{"compound": "CaRe3(OH)3S4·3H2O", "space_group": "P-3", "method": "r2SCAN+rVV10", "calculated band gap of the monolayer [eV]": 2.91, "calculated monolayer direct band gap [eV]": 2.91, "calculated Eg (monolayer, with SOC) [eV]": 2.77}
{"compound": "GeOSe", "space_group": "P2_1/c", "method": "HSE06 hybrid DFT", "calculated band gap of the monolayer [eV]": 3.78}
{"compound": "Ca(OH)2 (calcium dihydroxide)", "space_group": "P-3m1", "method": "HSE06 hybrid DFT", "calculated band gap of the monolayer [eV]": 5.20}
{"compound": "ZrTeSe", "space_group": "P3m1", "method": "HSE06 hybrid DFT", "calculated band gap of the monolayer [eV]": 0.38}
{"compound": "MoNBr3", "space_group": "P-1", "method": "r2SCAN+rVV10", "calculated band gap of the monolayer [eV]": 1.40, "calculated monolayer direct band gap [eV]": 1.43}